DFT results

crystal; symmetry; functional; result
Cd3PbSe4; Pmmm; r2SCAN meta-GGA; "cell volume 196.6 Å³; number of formula units Z 1"
Ta2WO7; P2/c; r²SCAN+rVV10; cell volume (40 atoms) 459.6 Å³
Ba2AuUO6; I4/m; r2SCAN meta-GGA; "cell volume (20 atoms) 325.4 Å³; volume per atom 16.27 Å³"
HfSn3Zr4N2; Fmmm; MS-B86bl; "cell volume 775.9 Å³; number of atoms in the cell 40"
Pb2ZnSSe2; P-3m1; r²SCAN+rVV10; cell volume (6 atoms) 145.8 Å³
YGaS3; Cmc21; r²SCAN+rVV10; cell volume (Z = 4) 481.8 Å³
CoNiGe2Si2; R-3m; PET-OMat-S (machine-learned potential); cell volume (hexagonal axes, 18 atoms) 254.1 Å³
Be4CdS5; I-4m2; SevenNet-0 (machine-learned potential); "cell volume 327.6 Å³; number of atoms in the cell 20; volume per atom 16.38 Å³"
Li2Be2CS; P4mm; SevenNet-0 (machine-learned potential); "cell volume 59.42 Å³; number of formula units Z 1; volume per atom 9.904 Å³"
MgGa2SnAs4; I-42m; r²SCAN+D3(BJ); "cell volume 395.8 Å³; number of formula units Z 2; volume per atom 24.74 Å³"
Mo2SSeTe2; P3m1; HSE06+D3(BJ); "cell volume 120.8 Å³; number of atoms in the cell 6"
WRuCu2; Ama2; DFT (PBEsol); cell volume (Z = 4) 207.9 Å³